compound; space group; theory; result
Sr3Pt7Cu2; R-3m; r2SCAN; "interband ε_2 at 3 eV 11; interband ε_2 at 5 eV 5.4"
Ba2AlSbAs; P21/m, #11; r²SCAN+rVV10; "interband ε_2 at 0.5 eV 2.3; interband ε_2 at 0.75 eV 4.4; interband ε_2 at 1 eV 7.4; interband ε_2 at 1.25 eV 7.2; interband ε_2 at 1.5 eV 4.3; interband ε_2 at 2 eV 5.7"
BaPt4Sn2; I4/mcm, #140; r2SCAN; "interband ε_2 at 3 eV 10; interband ε_2 at 5 eV 7.6"
Ag3Au4Ga; Immm, #71; r2SCAN; "interband ε_2 at 3 eV 5.8; interband ε_2 at 5 eV 4.5"
YCuGa2; Cmmm, #65; r2SCAN; "interband ε_2 at 3 eV 12; interband ε_2 at 5 eV 8.8"
Sr2Ga2Al; C2/m, #12; r2SCAN; "interband ε_2 at 0.5 eV 28; interband ε_2 at 0.75 eV 20; interband ε_2 at 1 eV 20; interband ε_2 at 1.25 eV 21; interband ε_2 at 1.5 eV 22; interband ε_2 at 2 eV 20"
SrPd4CuSn2; R-3m; r2SCAN; "interband ε_2 at 0.5 eV 60; interband ε_2 at 0.75 eV 27; interband ε_2 at 1 eV 15; interband ε_2 at 1.25 eV 12; interband ε_2 at 1.5 eV 11; interband ε_2 at 2 eV 9.8"
BaAgSn2; Cmcm, #63; r2SCAN; "interband ε_2 at 3 eV 12; interband ε_2 at 5 eV 5.7"
Sr2Au3Ga6; P-62m; r2SCAN; "interband ε_2 at 3 eV 12; interband ε_2 at 5 eV 5.1"
CuGe2Te4; P-42m, #111; r²SCAN+rVV10; "interband ε_2 at 0.5 eV 2.6; interband ε_2 at 0.75 eV 1.3; interband ε_2 at 1 eV 4.8; interband ε_2 at 1.25 eV 8.0; interband ε_2 at 1.5 eV 9.4; interband ε_2 at 2 eV 15"
La3NiPd; P21/m, #11; r2SCAN; "interband ε_2 at 0.5 eV 92; interband ε_2 at 0.75 eV 59; interband ε_2 at 1 eV 44; interband ε_2 at 1.25 eV 36; interband ε_2 at 1.5 eV 28; interband ε_2 at 2 eV 18"
Fe6CoRh; Cmmm, #65; r2SCAN; "interband ε_2 at 0.5 eV 62; interband ε_2 at 0.75 eV 36; interband ε_2 at 1 eV 25; interband ε_2 at 1.25 eV 27; interband ε_2 at 1.5 eV 23; interband ε_2 at 2 eV 21"